Sc2Co3Si (P63/mmc), (0001) surface by RPBE → adsorption energy of N by RPBE -1.53 eV
Sr8Bi5As (I-4) by RPBE (remark: relaxed again to a volume 8% larger than its try's) → adsorption energy of N by RPBE 1.16 eV